Calculated properties

Calculations on Ge1 Mg1 P4 Si1 Zn1 [I-4, No. 82] with PBEsol yield a transverse acoustic velocity vT in polycrystalline form of 3.513 km s⁻¹ and a Debye temperature from elastic wave velocities of 427.7 K.
Calculations on Al4 As5 B2 P1 [P3m1, No. 156] with r²SCAN yield a transverse acoustic velocity vT in polycrystalline form of 3.771 km s⁻¹ and a Debye temperature from elastic wave velocities of 463.1 K.
Calculations on Cd1 Eu2 In6 [P-3m1, No. 164] with PBEsol yield a transverse acoustic velocity vT in polycrystalline form of 1.441 km s⁻¹ and a Debye temperature from elastic wave velocities of 163.3 K.
With r²SCAN, we obtain for Hg2 Se3 Te1 Zn2 [C2, No. 5] a transverse acoustic velocity vT in polycrystalline form of 1.718 km s⁻¹ and a Debye temperature from elastic wave velocities of 190.6 K.
With PBEsol, we obtain for Ge1 Pt2 Si1 [Pmn2_1, No. 31] a transverse acoustic velocity vT in polycrystalline form of 2.255 km s⁻¹ and a Debye temperature from elastic wave velocities of 301.9 K.
With PBEsol, we obtain for BaYAgSTe2 [Cmcm] a transverse acoustic velocity vT in polycrystalline form of 2.148 km s⁻¹ and a Debye temperature from elastic wave velocities of 233.9 K.
Calculations on Mg1 Nd1 Ni2 P2 [P-3m1, No. 164] with r²SCAN (remark: doubtful: it relaxed to a cell whose proportions differ from the given one's by over 8%) yield a transverse acoustic velocity vT in polycrystalline form of 2.913 km s⁻¹ and a Debye temperature from elastic wave velocities of 383.1 K.